Simulation summary

Compound  Space group  Functional  Rms displacement along one axis at 0 K (Co) [Å]  Rms displacement along one axis at 0 K (Sb) [Å]  Rms displacement along one axis at 0 K (O) [Å]
CoSb2O4  P4_2/m, #84  r²SCAN+U  0.042  0.038  0.062